DFT results

1. YWB₄ in Pbam, orthorhombic: r2SCAN+rVV10 modulus of rigidity 209 GPa, Young modulus 482 GPa
2. 2H-cuprous chromite: Meep, on r2SCAN+U with the gap of HSE06 wire grid polarizer contrast ratio at 193 nm 31.8 dB, wire-grid polarizer transmittance at 193 nm 28 %
3. C₁₈H₈BrClF₂O₃ in P-1, triclinic: r2SCAN with spin–orbit coupling valence-band spin splitting 0.00 meV, spin-splitting coefficient αVB 0.00 eV Å, conduction-electron spin splitting 0.00 meV, spin-splitting parameter α of the conduction band 0.00 eV Å
4. KNbMoO₆ in P3, trigonal: DFT (r2SCAN) E_above_hull 48 meV atom⁻¹, cohesive energy per atom 5.78 eV per atom, ρ 3.83 g/cm^3
5. HfSeS in P3m1, trigonal: r2SCAN+rVV10 E_above_hull 2 meV atom⁻¹, cohesive energy per atom 5.83 eV per atom, ρ 6.74 g/cm^3, E_form (SOC) -1.671 eV per atom
6. IGZO (InGaZnO₄) in P2/m, monoclinic, H at an interstitial site paired with Sn at the In position (Hᵢ–Sn_In), long-range-ordered alloy: hybrid DFT (HSE06) (remark: shallow levels aren't counted) only thermodynamically stable charge state 2 e
7. Y₅As₄Te in C2/m, monoclinic: r2SCAN+rVV10 free-carrier plasma frequency 3.30 eV, root-mean-square Fermi velocity 7.39 ×10⁵ m/s, ρ0 × λ 34.1 ×10⁻¹⁶ Ω m², ωp,min 3.03 eV, largest intraband plasma frequency 3.56 eV, ρλ along the most favorable axis 29.9 ×10⁻¹⁶ Ω m²
8. SrPd₄Si₁₂ in Im-3, cubic: DFT (r2SCAN) lightness (L*) 79, redness (a*) 0.00, CIELAB b* (+ yellow, − blue) 1, chroma C* 1